Simulation summary

Within DFT (LDA), GdSi (gadolinium monosilicide) in Pnma is found to have a unit cell volume of 168.1 Å³, a number of formula units Z of 4 and a volume per atom of 21.01 Å³. Within DFT-r2SCAN, Co₂ScTi in Fm-3m (remark: doubtful) is found to have a unit cell volume (Z = 4) of 229.8 Å³ and a volume per atom of 14.36 Å³. GaIn₂P₃ in P3m1 was studied in r2SCAN+D4, where its volume of the conventional unit cell equals 142.0 Å³, its number of atoms in the cell equals 6 and its volume per atom equals 23.66 Å³. Within DFT-r2SCAN, Mn2FeOs2Ir in C2/m is found to have a unit cell volume of 317.0 Å³, a number of formula units Z of 4 and a volume per atom of 13.21 Å³. ordered Sr₂SnTe₀.₅Se₂.₅ in C2/m was studied in DFT-PBEsol, where its cell volume (24 atoms) equals 717.6 Å³ and its volume per atom equals 29.90 Å³. Within DFT-PBEsol, B₃CLu₂ in Imm2 is found to have a volume of the unit cell of 122.6 Å³, a number of atoms in the cell of 12 and a volume per atom of 10.22 Å³. KCdTlCl6 in P312 was studied in PET-MAD-S 1.6 (machine-learned potential), where its unit cell volume (Z = 1) equals 274.3 Å³. Within DFT-PBE, C₄PbSi₃ in P3m1 is found to have a volume of the unit cell (Z = 1) of 98.90 Å³. Within DFT-PBEsol, ordered Zr₀.₅Ti₀.₅PdSn in P-4m2 is found to have a unit cell volume (6 atoms) of 120.6 Å³ and a volume per atom of 20.10 Å³. Within DFT-PBEsol, C₂Ge₄Si₅Ta in Pm is found to have a unit cell volume of 192.4 Å³ and a number of formula units Z of 1. Within PET-OMat-S (machine-learned potential), LaNaSe₂ in R-3m is found to have a conventional cell volume (hexagonal axes, 12 atoms) of 347.7 Å³. Within RPBE, Hg₂SO₄ (dimercury sulfate) in P2/c is found to have a cell volume V (14 atoms) of 308.7 Å³. Within DFT-HSE06, farringtonite Mg3(PO4)2 in P21/c is found to have a unit cell volume of 319.8 Å³ and a number of formula units Z of 2. Within DFT-r2SCAN, YRu4P2 in P42/mnm is found to have a unit cell volume (14 atoms) of 208.2 Å³. wurtzite indium mononitride was studied in DFT-r2SCAN, where its unit-cell volume equals 62.56 Å³, its number of atoms in the cell equals 4 and its volume per atom equals 15.64 Å³. Within revPBE, CaGeO3 perovskite in Pnma is found to have a unit cell volume of 220.4 Å³ and a number of atoms in the cell of 20.